Computed values

[PET-OMat-S (machine-learned potential)] FeCo [Cmmm, No. 65]: unit cell volume (Z = 2) = 45.57 Å³
[r2SCAN] cubic TiC: unit cell volume = 81.06 Å³, number of atoms in the cell = 8
[LDA] zincblende InP: unit cell volume = 197.4 Å³, number of atoms in the cell = 8
[rVV10] SbTeS2 [P1, No. 1]: unit cell volume = 226.9 Å³, number of formula units Z = 2
[LDA] B5N4As [I-4, No. 82]: unit cell volume (Z = 2) = 140.8 Å³, volume per atom = 7.041 Å³
[PBEsol+D3(BJ)] AgRb5As2 [R-3m, No. 166]: unit cell volume (hexagonal axes, 24 atoms) = 783.1 Å³, volume per atom = 32.63 Å³
[GFN1-xTB (tight binding)] AlAg7 [Fmmm, No. 69]: unit cell volume = 592.1 Å³, number of atoms in the cell = 32
[PBEsol] Pt4ZnIn2Ga [Fmm2]: unit cell volume (Z = 4) = 506.5 Å³
[r2SCAN] WAlN3 [Ama2, No. 40]: unit cell volume (Z = 4) = 268.4 Å³
[r²SCAN+rVV10] PbY2Te [I4_1/amd, No. 141]: unit cell volume (16 atoms) = 480.2 Å³
[PBEsol] Ti2MoSb [P4/mmm]: unit cell volume = 67.21 Å³, number of atoms in the cell = 4
[PET-OMat-S (machine-learned potential)] HfZr2TaSi4 [Pmm2]: unit cell volume (8 atoms) = 140.3 Å³, volume per atom = 17.54 Å³
[r²SCAN+rVV10] ZnAlGeAs3 [Cm]: unit cell volume = 269.5 Å³, number of atoms in the cell = 12
[r2SCAN] Pt12Ni3Co [P4/mmm, No. 123]: unit cell volume = 230.1 Å³, number of atoms in the cell = 16, volume per atom = 14.38 Å³
[SevenNet-0 (machine-learned potential)] Be2Zn3Se4Te [R3m]: unit cell volume (hexagonal axes) = 666.1 Å³, number of formula units Z = 3
[PBEsol] Al5Mn [P-62m, No. 189]: unit cell volume = 84.65 Å³, number of formula units Z = 1
[r²SCAN+D4] chalcostibite CuSbS2 [Pnma, No. 62]: unit cell volume = 329.0 Å³, number of atoms in the cell = 16
[PBEsol+D3(BJ)] CuAg [I41/amd]: unit cell volume (8 atoms) = 107.7 Å³, volume per atom = 13.46 Å³
[HSEsol] Zn7CdCu16Si7PoTe32 [Cm, No. 8]: unit cell volume (128 atoms) = 3406 Å³
[rVV10] γ-PbCsI3 [Pnma, No. 62] (remark: it relaxed far from the starting structure): unit cell volume (20 atoms) = 944.0 Å³
[MACE-MPA-0 (machine-learned potential)] Y5GaGe3 [Cm]: unit cell volume = 434.9 Å³, number of atoms in the cell = 18
[LDA] MgAg2Sc [Fm-3m, No. 225]: unit cell volume = 282.9 Å³, number of formula units Z = 4
[r²SCAN+rVV10] CaGeSe2 [Pm]: unit cell volume (Z = 1) = 100.2 Å³
[PBEsol] L12 Pt3Cr: unit cell volume = 57.54 Å³, number of formula units Z = 1